Calculated properties

Formula  Space group  Case  Method  Remark  Result
ordered Zr1.5Ti0.5In  #65  -  r²SCAN  -  stiffness matrix element C11 123 GPa; stiffness matrix element C12 77.3 GPa; stiffness matrix element C13 94.4 GPa; stiffness matrix element C22 134 GPa; stiffness matrix element C23 82.9 GPa; stiffness matrix element C33 128 GPa
SrTi3Au5  #12  -  r²SCAN  -  maximum local magnetic moment 0.65 μ_B; saturation magnetisation μ_0M_s 0.00 T; Fermi-level spin polarization magnitude 0.00 %; E(lowest non-FM order) − E(FM) -21 meV per magnetic atom
AgBiCr2O8  I-4  holes  HSE06 + SOC  The holes are so heavy that they may hop rather than move in bands, which the calculation assumes  S (300 K, doping 1e+18 cm⁻³) 754 μV/K; S (300 K, doping 1e+19 cm⁻³) 556 μV/K; S (300 K, doping 1e+20 cm⁻³) 358 μV/K; S (300 K, doping 1e+21 cm⁻³) 167 μV/K
Ta2NbHfN4  Pmm2  -  GGA-PBEsol  -  lowest zone-center optical phonon frequency (negative if imaginary) 142.0 cm^-1; EPC constant λ 0.283; electronic MFP λe (T = 300 K) 6.633 nm
FeCl2  P21  -  PBEsol+DMFT  not the ground state  largest paramagnetic-state d-shell local moment at long times 3.876 μ_B; largest unscreened (instantaneous) d-shell local moment 3.892 μ_B
ErFeAl  #38  -  r²SCAN  -  shear modulus G 60 GPa; modulus of elasticity 146 GPa
ordered W0.5Mo0.5O3  #160  valence-band holes  r²SCAN + SOC  -  S (300 K, doping 1e+18 cm⁻³) 749 μV/K; S (300 K, doping 1e+19 cm⁻³) 551 μV/K; S (300 K, doping 1e+20 cm⁻³) 355 μV/K; S (300 K, doping 1e+21 cm⁻³) 167 μV/K
ScIr4B4  #137  -  r²SCAN  -  real part of the relative permittivity at 633 nm 6.5; optical dielectric constant (imaginary part, 633 nm) 22
Sr4BiNTe  #107  -  r²SCAN  -  ordinary refractive index 2.722; nc 2.613
germanium disulfide  #6  -  r²SCAN+rVV10  -  net magnetization 0.00 Bohr magnetons per atom
P-62m Pd2Si(11-21) on Fm-3m ScSb(100)  -  -  r²SCAN+rVV10  -  separation work 1.58 J m⁻²; minimum distance across the interface d_min 2.63 Å; Φ(film) − Φ(substrate) 0.786 eV
HfZn2 deposited on 4H-SiC(0001)  -  -  r²SCAN with HSE06 band edges  this method failed its lab check  Schottky barrier to the conduction band 1.25 eV; Schottky barrier to the valence band 1.88 eV